Simulation summary

DFT-r2SCAN run on tetragonal Mg3Pd4Zn (I4/mmm, tetragonal) finished: average volume per atom = 15 Å³ per atom
r2SCAN+rVV10 run on rhombohedral LiSnBi3 (R-3m, rhombohedral) finished: average volume per atom = 31 Å³ per atom